At the r2SCAN meta-GGA level, orthorhombic OsGdB₄ (space group Pbam) shows an electrons per atom (filled shells, B 2p) of 2.4 and a band centre from the Fermi level (filled shells, B 2p) of -5.04 eV.

At the r2SCAN+rVV10 level, Rb2Ba6Sb5HO (space group I4/mcm) shows a nearest neighbours (Ba–O) of 2.53 Å, a nearest neighbours (Ba–H) of 2.61 Å, a nearest neighbours (Sb–Sb) of 2.89 Å, a nearest neighbours (Rb–H) of 3.28 Å and a nearest neighbours (Ba–Sb) of 3.55 Å.

At the rVV10 level, monoclinic C₂N₂O₆S₂ (space group C2/c) (at 3 GPa) shows a volume of 11.5 Å³/atom.

At the AM05 level, Fe_Si (site 1 of 3) in monoclinic SiO₂ (space group C2/m) (1 in 12) shows a net spin moment of the cell of 4 μB and a largest spin moment on one atom of 3.047 μB.